First-principles data

Compound, Symmetry, Theory, Result
RhCuAl2, P4/mmm, DFT (PBEsol), cell volume (4 atoms) 52.20 Å³
TaMoB2, Amm2, HSE06 hybrid DFT, unit cell volume (Z = 2) 85.27 Å³